DFT results

| Crystal | Space group | System | Functional | Average volume per atom [Å³/atom] |
|---|---|---|---|---|
| Ba2AuCu | Fm-3m | - | PBEsol | 29.6 |
| L12 LaTl3 | Pm-3m | - | r2SCAN | 28.8 |
| Mg2ZrAu2Ga2 | R-3m | - | r2SCAN | 18.7 |
| Pd4ZnAl3 | I4/mmm | - | r2SCAN | 14.1 |
| LaNiCuGa | R3m | under uniaxial strain of +3% in the [1-100] direction | r²SCAN+rVV10 | 18.8 |
| InSnF5 | Immm | - | AM05 | 20.7 |
| Mg2HgZn2Se5 | Cmc21 | - | r²SCAN+rVV10 | 25.1 |
| La4GeS3 | I4/mmm | - | r²SCAN+rVV10 | 26.6 |
| Ac2SeTeBr2 | P-3m1 | - | SevenNet-l3i5 (machine-learned potential) | 32.0 |
| TcRh6Sn | P4/mmm | - | r2SCAN | 14.4 |
| Na2CdI4 | I-42m | - | B3LYP+SOC | 51.8 |
| Tl4Y3BiTe8 | R-3m | - | r²SCAN+rVV10 | 34.4 |